First-principles data

1. Co4FePtNi12 (P-1): GGA-PBEsol density 10.22 g/cm³, mean distance to the nearest neighbour 2.430 Å, lattice constant a 4.300 Å, lattice constant b 6.551 Å, lattice constant c 7.421 Å, mean distance from Fe to its 12 nearest neighbours 2.473 Å
2. La2IrAuZn4 (Amm2): r²SCAN (remark: elastically unstable) density 9.59 g/cm³
3. Nd4Cd15S21 (P31m): r²SCAN density 4.61 g/cm³, energy above competing phases 54 meV/atom
4. NaCl-type thorium monocarbide: r²SCAN density 10.51 g/cm³, cohesive energy 7.19 eV/atom, states at Fermi level 0.395 per eV per atom [experiment: density = 10.67 g/cm³ (cubic, theoretical), cohesive energy = 7.35 eV per atom (cubic, atomization energy from thermochemical data at 298 K)]
5. Ir5Au2Ga5 (P4mm): r²SCAN density 16.19 g/cm³, energy above competing phases 70 meV/atom, cohesive energy 5.02 eV/atom, states at Fermi level 0.29 per eV per atom
6. non-crystalline As31Ge28Se25Te16: r²SCAN+rVV10 (remark: a learned potential made the glass) density 4.83 g/cm³
7. non-crystalline La2O3-Nb2O5-ZrO2-HfO2 (molar ratio 39.7:19:33.3:7.9): r²SCAN+rVV10 (remark: a learned potential made the glass) density 5.92 g/cm³
8. PbZr3O2 (Pc): r²SCAN+rVV10 density 8.22 g/cm³, energy above competing phases 90 meV/atom, cohesive energy 6.48 eV/atom, states at Fermi level 0.29 per eV per atom
9. U2Mn2C3 (C2/m): r²SCAN density 12.16 g/cm³, energy above competing phases -33 meV/atom, cohesive energy 5.98 eV/atom, states at Fermi level 0.66 per eV per atom
10. non-crystalline Sb34Se25Te23Ge18: r²SCAN+rVV10 (remark: a learned potential made the glass) density 5.53 g/cm³
11. chalcopyrite AIS: r²SCAN+rVV10 density 4.91 g/cm³, energy above competing phases -11 meV/atom, cohesive energy 3.53 eV/atom [experiment: density = 5 g/cm³ (chalcopyrite, X-ray)]
12. Rb5Tl3O (Cmcm): r²SCAN density 5.15 g/cm³